Crystal  Space group  Case  Theory  Remark  Result
FeY₆I₁₀  P1̄  -  r2SCAN+rVV10  -  average volume per atom 36.1 Å³/atom
ZrOsSi  Pnma  -  DFT (r2SCAN)  -  zirconium 4d density of states at the Fermi energy per eV per zirconium atom 0.17; osmium 5d density of states at the Fermi energy per eV per osmium atom 0.15; silicon 3p density of states at the Fermi energy per eV per silicon atom 0.048
(110)-oriented half-Heusler lithium magnesium nitride surface  -  8.8 Å film  sX-LDA  doubtful: it includes the strain energy of another functional's geometry  specific surface energy 1.66 J/m²
CuZrGeAs  P4/nmm  -  DFT (r2SCAN)  -  number of electrons in occupied 4p states per Ge atom 2.8; DOS-weighted average of E − E_F over occupied Ge 4p states -3.77 eV; number of electrons in occupied 4s states per As atom 1.6; DOS-weighted average of E − E_F over occupied As 4s states -12.31 eV; number of electrons in occupied 4p states per As atom 4.0; DOS-weighted average of E − E_F over occupied As 4p states -4.34 eV